{"compound": "CaBe4CdAs4", "space_group": "P-3m1, trigonal", "method": "HSE06 hybrid DFT", "volume of the unit cell [Å³]": 171.9, "number of atoms in the cell": 10, "volume per atom [Å³]": 17.19}